## LiCaN (space group Pnma)
r2SCAN results
bulk modulus B: 75 GPa

## Co2In2Ga (space group Immm)
r2SCAN results
ħω_p (intraband, unscreened): 5.62 eV
minimum unscreened plasma energy over polarizations: 4.61 eV
position of the lowest plasmon resonance: 13.84 eV
solar absorptivity of the opaque material: 44 %
daylight transmittance of a 10 nm film: 25 %
hyperbolic window width: 0.00 eV

## Ti-Rh-Ir compound Ti$_{3}$Rh$_{2}$Ir (space group P4/mmm)
r2SCAN results
fractional change in magnetic moment per fractional change in volume: 3.42
bulk modulus (K): 210 GPa

## NaCaAsO$_{4}$ (space group Pnma)
r2SCAN results
convex hull distance ΔE$_{hull}$: 0.0 meV atom⁻¹
cohesive energy E$_{c}$: 4.79 eV atom⁻¹
density: 3.37 g/cm3

## TiPdCuAu (space group I-4m2)
r2SCAN results
ρ × λ (worst axis): 37.7 ×10⁻¹⁶ Ω m²
spin polarisation of the current: -3 %

## VBSe$_{3}$ (space group R-3), evaluated at temperature T = 300 K
r²SCAN+rVV10 results
median MFP of heat-carrying phonons: 39 nm
median speed of heat-carrying phonons: 2.6 km s⁻¹
thermal-conductivity-weighted median phonon lifetime: 12 ps

## BiGeF$_{5}$ (space group P1)
r²SCAN with spin–orbit coupling results
valence-band spin splitting: 0.00 meV
conduction-electron spin splitting: 260 meV
conduction-band spin-splitting coefficient α: 0.94 eV Å

## In$_{4}$SiS$_{3}$ (space group Fmmm)
PET-OMAD-S (machine-learned potential) results
average volume per atom: 21 Å3/atom

## Nb2GaC (space group R-3m)
HSE06 results
Debye temperature (elastic): 433.8 K

## Au-Ag compound AuAg$_{2}$ (space group Immm)
r2SCAN results
calculated E$_{g}$: 0.0 eV

## Mn13Fe11O32 (space group P-1), (01-3) surface
r²SCAN+U results
H adsorption energy at an anion site: -0.93 eV

## La$_{2}$N$_{2}$S (space group C2/c)
r2SCAN results
La phonon band center: 125 1/cm
N phonon band center: 466 1/cm
S phonon band center: 213 1/cm